{"formula": "PrFeSb3", "sg": "Pbcm", "xc": "DFT (r2SCAN)", "average spin moment per Fe atom as its share of the total spin moment [μ_B]": 2.26}